Within PBEsol, BaO2 (space group Cmcm) is found to have a volume of the unit cell (12 atoms) of 239.0 Å³. tetragonal FeNaS₂ (space group P4₁2₁2, No. 92) was studied in r²SCAN, where its volume of the unit cell equals 359.5 Å³ and its number of formula units Z equals 4. Within r²SCAN, PbGe7 (space group P-4m2) is found to have a volume of the unit cell of 199.5 Å³, a number of atoms in the cell of 8 and a volume per atom of 24.93 Å³. tetragonal PbHgCuAgS₄ (space group I-4, No. 82) was studied in r²SCAN, where its volume of the unit cell equals 380.3 Å³ and its number of formula units Z equals 2.